Computed values

Sb3Te5 (P-3m1)
functional: PET-MAD, harmonic, on a structure that the potential relaxed and DFT didn't
minimum optical mode frequency at Γ from a machine-learning force field (MLFF, imaginary modes negative): 5 cm^-1
highest Γ-point phonon frequency without LO-TO splitting (machine-learning potential): 194 cm^-1
minimum phonon frequency over cell-doubling q-points with a machine-learned interatomic potential (negative values denote imaginary frequencies): 2 cm^-1
largest imaginary phonon frequency from a machine-learning potential (given as negative, 0 if none): 0 cm^-1
highest phonon wavenumber calculated with a machine-learning force field: 194 cm^-1
mean phonon frequency ⟨ω⟩ (MLIP): 88 cm^-1

AsTeO4Br (P2_1/m)
functional: PET-MAD, harmonic, on a structure that the potential relaxed and DFT didn't
minimum optical mode frequency at Γ from a machine-learning force field (MLFF, imaginary modes negative): 31 cm^-1
highest Γ-point phonon frequency without LO-TO splitting (machine-learning potential): 925 cm^-1
minimum phonon frequency over cell-doubling q-points with a machine-learned interatomic potential (negative values denote imaginary frequencies): -69 cm^-1
largest imaginary phonon frequency from a machine-learning potential (given as negative, 0 if none): -69 cm^-1
highest phonon wavenumber calculated with a machine-learning force field: 955 cm^-1

Zr3SeS5 (Pnma)
functional: a learned potential, harmonic, on a structure that the potential relaxed and DFT didn't
minimum optical mode frequency at Γ from a machine-learning force field (MLFF, imaginary modes negative): 14 cm^-1
highest Γ-point phonon frequency without LO-TO splitting (machine-learning potential): 417 cm^-1
minimum phonon frequency over cell-doubling q-points with a machine-learned interatomic potential (negative values denote imaginary frequencies): 8 cm^-1
largest imaginary phonon frequency from a machine-learning potential (given as negative, 0 if none): 0 cm^-1
highest phonon wavenumber calculated with a machine-learning force field: 418 cm^-1
mean phonon frequency ⟨ω⟩ (MLIP): 207 cm^-1